Simulation summary

When FeHP2O7 (P21/c) is calculated with r2SCAN+U, the largest spin moment within a sphere is 4.03 μB and the best other order less best altermagnet is -4.4 meV per magnetic atom.
When Nb2V4Fe3N3 (C2/c, no. 15) is calculated with r²SCAN, the largest spin moment within a sphere is 2.76 μB and the best other order less best altermagnet is -142 meV per magnetic atom.
When WFe3Al2 (P4/mmm, no. 123) is calculated with r²SCAN, the largest spin moment within a sphere is 2.20 μB.
When Rb2ScPuS4 (P2/m, no. 10) is calculated with r2SCAN+rVV10, the largest spin moment within a sphere is 4.69 μB.
We ran r2SCAN+U on FeSiF6 (P-1) and found that its largest spin moment within a sphere is 3.51 μB.
When Sr4LaFe4CrO15 (Cm, no. 8) is calculated with r2SCAN+U, the largest spin moment within a sphere is 3.78 μB.
When Mn3FeAsP3 (Pm, no. 6) is calculated with r²SCAN, the largest spin moment within a sphere is 2.52 μB.
When MnNiSi2 (P21) is calculated with r²SCAN, the largest spin moment within a sphere is 1.69 μB and the best other order less best altermagnet is -160 meV per magnetic atom.
When BaCuCrS3 (P2_1/m, no. 11) is calculated with r²SCAN, the largest spin moment within a sphere is 2.79 μB.
We ran r²SCAN on La3TcO6(BO3) (P6_3, no. 173) and found that its largest spin moment within a sphere is 0.56 μB and its best other order less best altermagnet is -5.3 meV per magnetic atom.
When monoclinic Ba2CuSi2O7 is calculated with r2SCAN+U, the largest spin moment within a sphere is 0.73 μB.
We ran r²SCAN on V6NiAu (Pm-3) and found that its largest spin moment within a sphere is 0.78 μB.
We ran r²SCAN on V2AuAl (I4/mmm) and found that its largest spin moment within a sphere is 1.57 μB.
We ran r²SCAN on FrCr3Se3 (P6_3/m, no. 176) and found that its largest spin moment within a sphere is 3.25 μB.
We ran r2SCAN+U on BaCu2V2O8 (P-1, no. 2) and found that its largest spin moment within a sphere is 0.70 μB.
We ran r2SCAN+rVV10 on Ta3Te2Se4 (P3m1) and found that its largest spin moment within a sphere is 0.43 μB.